CsMgZn3As3 [Pmm2, orthorhombic]
functional: DFT-LDA
remark: doubtful: it includes the strain energy of another functional's geometry
formation energy: -0.4 eV atom⁻¹

Sr6HfO8 [Fm-3m, cubic]
functional: HSE
formation energy: -3.0 eV atom⁻¹

Ra2AsI [R-3m]
functional: r2SCAN+rVV10
formation energy: -1.6 eV atom⁻¹

MgCdTe2 [Pm]
functional: r2SCAN+rVV10
formation energy: -0.7 eV atom⁻¹